Compound, Space group, Theory, Result, experimental value
Ba₂CaAu₄Ge₃, P4̄m2, r2SCAN meta-GGA, convex hull distance ΔE_hull 115 meV per atom; cohesive energy (E_coh) 3.76 eV/atom; total DOS at the Fermi energy 0.42 per eV per atom; bare Sommerfeld coefficient 9.8 mJ/(mol K²); volumetric mass density 9.02 g cm⁻³; formation energy with SOC -0.618 eV/atom, -
Al₂SiO₅, Pmmn, "r2SCAN, quasi-harmonic to first order, at constant pressure, with the electrons' part, if any", r2SCAN-calculated heat capacity Cp at 300 K 123.2 J/(mol K), "Al2SiO5 (sillimanite, Pnma): heat capacity 29.31 cal/(mol K) (300 K)"
LaAuCd₂, Cmcm, r2SCAN meta-GGA, convex hull distance ΔE_hull 0.0 meV per atom; cohesive energy (E_coh) 2.96 eV/atom; total DOS at the Fermi energy 0.51 per eV per atom; bare Sommerfeld coefficient 4.80 mJ/(mol K²); volumetric mass density 9.61 g cm⁻³; formation energy with SOC -0.595 eV/atom, -
CaZn₃Si, Imma, r2SCAN meta-GGA, convex hull distance ΔE_hull 100 meV per atom; cohesive energy (E_coh) 2.49 eV/atom; total DOS at the Fermi energy 0.28 per eV per atom; bare Sommerfeld coefficient 3.30 mJ/(mol K²); volumetric mass density 4.83 g cm⁻³, -
La₃ZnN₃, P4/mmm, r2SCAN meta-GGA, convex hull distance ΔE_hull 96 meV per atom; cohesive energy (E_coh) 5.17 eV/atom; total DOS at the Fermi energy 0.38 per eV per atom; bare Sommerfeld coefficient 6.23 mJ/(mol K²); volumetric mass density 6.84 g cm⁻³, -
Ni₁₁In₅, P2/m, r2SCAN meta-GGA, convex hull distance ΔE_hull 98 meV per atom; cohesive energy (E_coh) 3.99 eV/atom; total DOS at the Fermi energy 0.62 per eV per atom; bare Sommerfeld coefficient 23.4 mJ/(mol K²); volumetric mass density 9.54 g cm⁻³, -
Ta2PdSe2S4, C2/m, r2SCAN+rVV10, convex hull distance ΔE_hull 12 meV per atom; cohesive energy (E_coh) 5.23 eV/atom; total DOS at the Fermi energy 0.05 per eV per atom; bare Sommerfeld coefficient 1.08 mJ/(mol K²); volumetric mass density 6.72 g cm⁻³; formation energy with SOC -0.910 eV/atom, -
ScV₂Ge, Cmcm, "PET-OMat, harmonic, on a structure that the potential relaxed and DFT didn't", upper edge divided by lower edge of the lowest-frequency gap in the phonon spectrum computed with a machine-learning force field (1 without a gap) 1; E_ZP (ML potential) 35.8 meV per atom; vibrational entropy at 298 K from a machine-learning potential 117.2 J/(mol K), -